According to HSE06@PBE, tetragonal calcium acetylide (CaC2) (space group I4/mmm) has a calculated band gap of 2.4 eV. According to r2SCAN, CaAlB4 (space group Cmmm) has a formation enthalpy of -0.3 eV atom⁻¹. At the PBE level, trigonal Na2BaMgPNO8 (space group P3) shows a static relative permittivity of 12. At the PET-OMAD-S (machine-learned potential) level, alpha-trilithium antimonide (remark: without LO-TO splitting) shows a maximum zone-center phonon frequency (no LO-TO splitting) of 424 cm-1. According to r²SCAN (Freysoldt), polar HfO2 with an O3c vacancy next to La and Sr (Δμ(O) = −2 eV) has an adiabatic detrapping energy of the first captured electron of 1.30 eV, a defect relaxation energy for the first captured electron of 0.840 eV and a binding energy Eb of 2.86 eV. According to LDA, tetragonal BaPbMo2O8 (space group I-4) has a hole conductivity effective mass (directional harmonic mean) of 2.030 mₑ and a ΔE_mix vs. I41/a BaMoO4 and I41/a PbMoO4 of 6.730 meV/atom. According to PBEsol, tetragonal titanium(IV) selenide (TiSe2) (space group I41/amd) has a formation enthalpy of -0.9 eV atom⁻¹. At the PBE level, delafossite LaCuO2 (space group R-3m) (remark: doubtful) shows a hole conductivity effective mass (directional harmonic mean) of 2.071 mₑ. At the r2SCAN level, monoclinic Li10Ti3Si2O15 (space group Cc) shows a formation enthalpy of -2.8 eV atom⁻¹. According to r2SCAN, triclinic NaF2(BF4) (space group P-1) has a G-modulus of 8 GPa and a Young's modulus E of 22 GPa. At the r2SCAN level, orthorhombic WNiIr2 (space group Cmcm) shows a site magnetic moment (max.) of 0.44 μ_B, a spontaneous magnetization of 0.16 T, a magnitude of the spin polarization at the Fermi level of 27 % and a ferromagnetic stabilization energy relative to the lowest competing magnetic order of 10 meV per magnetic atom. According to r2SCAN, rhombohedral CoNi2Be2Si2 (space group R-3m) has a formation enthalpy of -0.5 eV atom⁻¹.